r²SCAN+rVV10 shifted to the HSE06 gap run on C16H10N2OS [P-1, no. 2] finished: n at 589 nm along the indicatrix axis 41° from the crystallographic c axis = 1.70, principal refractive index at 589 nm (39° from a) = 2.24, principal refractive index at 589 nm (32° from b) = 2.29
r²SCAN shifted to the HSE06 gap run on Na2PdSe2O6 [C2/m, no. 12] finished: principal refractive index at 589 nm (14° from a) = 1.79, n at 589 nm along the indicatrix axis 17° from the crystallographic c axis = 1.81, refractive index n along [010] at λ = 589 nm = 2.08